Simulation summary

triclinic ZrBi24Sb7Se48 (P1) by r²SCAN+rVV10 => volume of the conventional unit cell (80 atoms) 2313 Å³